Simulation summary

Br8MnZn2 (C2/m) by r2SCAN+U+rVV10 => enthalpy of formation -0.78 eV atom⁻¹
PdSnTeSe3 (P21) by DFT (r2SCAN) (remark: doubtful: it includes the strain energy of another functional's geometry) => enthalpy of formation -0.20 eV atom⁻¹
Ba2Lu2O5 (P4/mmm) by r2SCAN+D4 => enthalpy of formation -3.39 eV atom⁻¹
CdCl4LiRb (P21/m) by r2SCAN+rVV10 => enthalpy of formation -1.85 eV atom⁻¹
GaInO3 II by DFT (PBEsol) => enthalpy of formation -1.75 eV atom⁻¹
C11H12N4 (P-1) by r2SCAN+rVV10 => enthalpy of formation 0.02 eV atom⁻¹
AuInNb6 (F4132) by DFT (r2SCAN) => enthalpy of formation -0.09 eV atom⁻¹
C6Ti5V (C2/m) by BEEF-vdW (remark: doubtful: it includes the strain energy of another functional's geometry) => enthalpy of formation -0.82 eV atom⁻¹
F24Ge4Hg9Y2 (P-1) by r2SCAN+D4 => enthalpy of formation -2.42 eV atom⁻¹
Au4Br3IS4 (P1) by optB86b-vdW (remark: doubtful: it includes the strain energy of another functional's geometry) => enthalpy of formation -0.24 eV atom⁻¹
NiRhTe (F-43m) by SevenNet-l3i5 (machine-learned potential) => enthalpy of formation -0.01 eV atom⁻¹
Bi2Hf4V (I4/mcm) by DFT (r2SCAN) => enthalpy of formation -0.27 eV atom⁻¹
InNi2Zn (P4/mmm) by rMS-RPBEl => enthalpy of formation -0.13 eV atom⁻¹
Ge2Se3 (R-3m) by r2SCAN+rVV10 => enthalpy of formation -0.20 eV atom⁻¹
Al3Se4 (P-43m) by r2SCAN+rVV10 => enthalpy of formation -0.77 eV atom⁻¹
AlSr3Zn (Cmcm) by r2SCAN+rVV10 => enthalpy of formation -0.13 eV atom⁻¹
AgAsBaS4 (I-4) by SevenNet-0 (machine-learned potential) => enthalpy of formation -0.65 eV atom⁻¹
O4SiSn (I-4) by DFT (r2SCAN) => enthalpy of formation -2.24 eV atom⁻¹
B2Ba2CaSSe5 (P1) by SevenNet-l3i5+D3(BJ) (machine-learned potential) => enthalpy of formation -1.25 eV atom⁻¹
C13H14N2O (P-1) by r2SCAN+rVV10 => enthalpy of formation -0.12 eV atom⁻¹
MgMn2Na3O6 (P1) by r2SCAN+U => enthalpy of formation -2.17 eV atom⁻¹
Ge3Pd4Si (Pm) by DFT (r2SCAN) => enthalpy of formation -0.44 eV atom⁻¹
Lu7O32WY8 (P1) by DFT (r2SCAN) => enthalpy of formation -3.14 eV atom⁻¹
NaCu3Te2 (R-3m) by DFT (PBEsol) (remark: doubtful: this method may have relaxed the cell to another structure than the given one) => enthalpy of formation -0.22 eV atom⁻¹